Within DFT-PBEsol, tetragonal Mn2AgAl3 (P4/mmm, tetragonal) (remark: other calculations of this phase find no net moment) is found to have a total spin moment of 4.11 μB per formula unit. hexagonal Na2Ni12As7 (P-6, hexagonal) was studied in DFT-r2SCAN, where its total spin moment equals 0.00 μB per formula unit. Within DFT-HSE06, CsNiCl3 (P63/mmc) is found to have a total spin moment of 0.00 μB per formula unit. triclinic FeScGeSe5 (P-1, triclinic) was studied in r²SCAN+rVV10, where its total spin moment equals 0.10 μB per formula unit. Within TM, trigonal VPtSe2Te2 (P3m1, trigonal) (remark: another spin order may be lower) is found to have a total spin moment of 1.41 μB per formula unit. Within DFT-PBEsol, orthorhombic Mn2FePtNi4 (Cmmm, orthorhombic) (remark: doubtful: it relaxed to a cell whose proportions differ from the given one's by over 8%; another spin order may be lower) is found to have a total spin moment of 10.71 μB per formula unit. Within DFT-r2SCAN, orthorhombic SrCuZn3 (Cmcm, orthorhombic) is found to have a total spin moment of 0.00 μB per formula unit. Within DFT-PBE, orthorhombic YCoGa2 (Cmcm, orthorhombic) is found to have a total spin moment of 0.00 μB per formula unit. Within HSEsol, orthorhombic TiAu5 (Cmmm, orthorhombic) (remark: another spin order may be lower) is found to have a total spin moment of 1.14 μB per formula unit. orthorhombic CoPd3 (Cmmm, orthorhombic) was studied in DFT-HSE06 (remark: another spin order may be lower), where its total spin moment equals 3.20 μB per formula unit. tetragonal CrGaAl2 (I4/mmm, tetragonal) was studied in DFT-PBEsol, where its total spin moment equals 0.00 μB per formula unit. trigonal Ti3Re3Si2B (P3, trigonal) was studied in DFT-r2SCAN, where its total spin moment equals 0.00 μB per formula unit. Within DFT-HSE06, trigonal CrSCl (P3m1, trigonal) is found to have a total spin moment of 3.0 μB per formula unit. Mg3Al3N5 (Pc) was studied in DFT-HSE06, where its total spin moment equals 0.00 μB per formula unit. Within DFT-PBEsol, trigonal CoPt2Cu2 (P-3m1, trigonal) (remark: another spin order may be lower) is found to have a total spin moment of 2.20 μB per formula unit. Within DFT-HSE06, tetragonal MgHg4Te5 (I-4, tetragonal) is found to have a total spin moment of 0.00 μB per formula unit. Within DFT-r2SCAN, monoclinic NaSb (P21/c, monoclinic) is found to have a total spin moment of 0.00 μB per formula unit. Within r²SCAN+rVV10, tetragonal ScHfSb (P4/nmm, tetragonal) is found to have a total spin moment of 0.00 μB per formula unit. Within DFT-PBEsol, cubic MnSe2 (Pa-3, cubic) (remark: not the ground state) is found to have a total spin moment of 1.03 μB per formula unit. stannite-type Cu2MnSnS4 was studied in rSCAN (remark: other calculations of this phase find no net moment), where its total spin moment equals 5.00 μB per formula unit. Within DFT-HSE06, hexagonal Fe3GeS4O (P-6m2, hexagonal) (remark: another spin order may be lower) is found to have a total spin moment of 11.62 μB per formula unit. Within DFT-r2SCAN, Ti2TaRe2Ag2 (I4/mmm) is found to have a total spin moment of 0.00 μB per formula unit. trigonal Ru5Ir2Si2Ge2 (P3m1, trigonal) was studied in DFT-r2SCAN (remark: another spin order may be lower), where its total spin moment equals 1.93 μB per formula unit. Within r²SCANh, Ca4Sn3O10 (Cmce) is found to have a total spin moment of 0.00 μB per formula unit. Within r²SCAN+rVV10, rhombohedral TlGdS2 (R-3m, rhombohedral) is found to have a total spin moment of 0.00 μB per formula unit. NiAs-type ScTe was studied in DFT-PBEsol, where its total spin moment equals 0.00 μB per formula unit. Within r²SCAN+rVV10, triclinic Ga2RuO7 (P-1, triclinic) is found to have a total spin moment of 0.00 μB per formula unit. Within DFT-r2SCAN, cubic Nb6PtAl (Pm-3, cubic) (remark: the magnetic order is undecided) is found to have a total spin moment of 0.8 μB per formula unit. CdMoN2 (P63/mmc) was studied in DFT-r2SCAN, where its total spin moment equals 0.00 μB per formula unit. cubic Sc4O (Pm-3m, cubic) was studied in DFT-PBE, where its total spin moment equals 1.61 μB per formula unit. tetragonal IrCo8 (I4/mmm, tetragonal) was studied in BEEF-vdW, where its total spin moment equals 13.69 μB per formula unit. rhombohedral Ti5C4N (R-3m, rhombohedral) was studied in DFT-r2SCAN, where its total spin moment equals 0.00 μB per formula unit.